trigonal Ba-Mg-Bi compound BaMg<sub>2</sub>Bi<sub>2</sub> (P-3m1), vacancy on the barium sublattice by HSE06 hybrid DFT -> (0/−1) thermodynamic transition level above the valence band edge 0.02 eV, (0/−1) thermodynamic transition level below the conduction band edge 1.10 eV, (−1/−2) thermodynamic transition level above the valence band edge 0.07 eV, (−1/−2) thermodynamic transition level below the conduction band edge 1.05 eV
monoclinic La-Ru-Al compound La<sub>8</sub>RuAl<sub>2</sub> (C2/m) by r2SCAN meta-GGA -> shear modulus of elasticity 17.5 GPa, E-modulus 46.0 GPa, ν 0.32, theoretical density 6.29 g/cc, bulk modulus of elasticity 41.6 GPa, universal anisotropic index 0.55
triclinic Sr<sub>3</sub>Cr<sub>2</sub>O<sub>8</sub> (strontium chromium oxide) (P-1) by r²SCAN+U shifted to the HSE06 gap -> refractive index at 589 nm at 44° to the c axis 2.15, 589 nm refractive index along an indicatrix axis inclined at 29° to a 2.20, index of refraction at 589 nm along a principal axis tilted 19° from b 2.24
tetragonal La-Pd-Au-Sn compound LaPdAuSn<sub>2</sub> (P4/nmm) by PET-MAD-S 1.6 (machine-learned potential) -> formation enthalpy -0.77 eV per atom
tetragonal Cu<sub>2</sub>GaAlTe<sub>4</sub> (copper gallium aluminum telluride) (I-4), nitrogen replacing tellurium by HSE06 hybrid DFT -> (0/−1) thermodynamic transition level above the valence band edge 0.04 eV, (0/−1) thermodynamic transition level below the conduction band edge 1.55 eV
tetragonal Ti<sub>5</sub>CuSb<sub>2</sub> (titanium copper antimonide) (I4/mcm) by r2SCAN meta-GGA -> density of states at the Fermi energy 0.81 per eV per atom
YZrCu4 (P4/mmm) by r2SCAN meta-GGA -> max. atomic-sphere spin moment m<sub>s</sub> 0.19 μB
orthorhombic Mo-Pt-Ni compound Mo<sub>2</sub>PtNi (Pmm2) by DFT (PBEsol) -> electronic density of states near the Fermi level (within about 0.2 eV) 0.808 states/eV per atom, Fermi velocity averaged over the Fermi surface 3.332 10⁵ m/s, VRH shear modulus G 126.9 GPa, modulus of elasticity (Hill average) 331.3 GPa, polycrystalline Poisson's ratio ν (Hill average) 0.305, polycrystalline longitudinal sound velocity 5.837 km s⁻¹
monoclinic Na<sub>3</sub>TmSc<sub>2</sub>Se<sub>6</sub> (sodium thulium scandium selenide) (C2/m) by r2SCAN meta-GGA -> m<sub>e</sub>*[010] 0.57 m_e, effective electron mass at 4° to the a direction 0.62 m_e, electron effective mass at 4° from the normal to the ab plane 1.1 m_e
tetragonal Ag<sub>2</sub>CdSnTe<sub>4</sub> (silver cadmium tin telluride) (I-42m) by r²SCAN+rVV10 -> conduction-band density-of-states effective mass 0.040 m_e, N<sub>C</sub> (300 K) 2e+17 cm^-3, splitting between the lowest and second-lowest conduction bands 1.65 eV, m<sub>h</sub>* 0.44 m_e, hole DOS effective mass 0.99 m_e, effective density of states at the valence band edge at 300 K 2.5e+19 cm^-3
TmRh3B2 (P6/mmm) by r2SCAN meta-GGA -> imaginary dielectric function ε<sub>2</sub> (interband only) at 3 eV 13, imaginary dielectric function ε<sub>2</sub> (interband only) at 5 eV 8.2
cubic Mn-Co-Sn compound Mn<sub>2</sub>CoSn (F-43m), (111)-plane biaxial strain: +1% by MACE-MPA-0 (machine-learned potential) -> energy relative to the unstrained structure 2.436 meV per atom, mean in-plane stress σ<sub>∥</sub> (positive = tensile) 2.776 GPa
hexagonal Sc-Mn-Al compound Sc<sub>6</sub>MnAl<sub>2</sub> (P-62m) by r2SCAN meta-GGA -> 3d-projected electron count per Sc site in the occupied bands 1.8, mean energy of the filled scandium 3d states measured from the Fermi level -1.21 eV, 3d-projected electron count per Mn site in the occupied bands 5.6, mean energy of the filled manganese 3d states measured from the Fermi level -3.03 eV, 3p-projected electron count per Al site in the occupied bands 2.7, mean energy of the filled aluminum 3p states measured from the Fermi level -1.81 eV
orthorhombic TiGaSi (titanium gallium silicide) (Cmcm) by DFT (PBEsol) -> theoretical density 5.49 g/cc, signed distance to the hull of all other phases (positive above) 24 meV per atom, DOS(E<sub>F</sub>) 0.53 per eV per atom
tetragonal ordered GaSb<sub>0.5</sub>P<sub>0.5</sub> (I-42d), electrons by HSE06 with spin–orbit coupling -> thermopower S with 1e+18 carriers/cm³ at 300 K -491 μV/K, thermopower S with 1e+19 carriers/cm³ at 300 K -298 μV/K, thermopower S with 1e+20 carriers/cm³ at 300 K -131 μV/K, thermopower S with 1e+21 carriers/cm³ at 300 K -46 μV/K
α-AgGaO2 (R-3m), interstitial Ag by HSE06 hybrid DFT -> (+1/0) thermodynamic transition level above the valence band edge 1.98 eV, (+1/0) thermodynamic transition level below the conduction band edge 0.04 eV
hexagonal Ba<sub>2</sub>SrI<sub>6</sub> (barium strontium iodide) (P-62m) by r²SCAN+rVV10 -> isochoric specific heat capacity (298 K) 0.197 J g⁻¹ K⁻¹
fcc Ir (Fm-3m) by DFT (PBEsol) -> electronic density of states near the Fermi level (within about 0.4 eV) 0.901 states/eV per atom
tetragonal Ta<sub>2</sub>MoO<sub>6</sub> (tantalum molybdenum oxide) (P4<sub>2</sub>/mnm) by r²SCAN+U -> net spin moment 0.00 μB per atom
Pb4Cu2Se5 (P-3m1) by r2SCAN meta-GGA -> cell volume per atom 25.6 Å^3/atom
tetragonal V-Mo-Cr compound VMo<sub>2</sub>Cr (P4/mmm) by r2SCAN meta-GGA -> cell volume per atom 13.9 Å^3/atom
chrysoberyl (BeAl<sub>2</sub>O<sub>4</sub>) by r2SCAN meta-GGA -> theoretical density 3.71 g/cc, signed distance to the hull of all other phases (positive above) -16 meV per atom, atomization energy per atom 6.42 eV per atom [lab value: density = 3.76 g/cm³]
TiV2MoO6 (R3), +2.4% biaxial strain in the (11-20) plane by r2SCAN meta-GGA (remark: doubtful) -> lowest ω<sub>opt</sub>(Γ) (< 0 if imaginary) 176.4 cm⁻¹
orthorhombic CsLi<sub>2</sub>Br<sub>2</sub>Cl (Cmcm) by r²SCAN+rVV10 -> energy separation ΔE to the next valence band 0.00 eV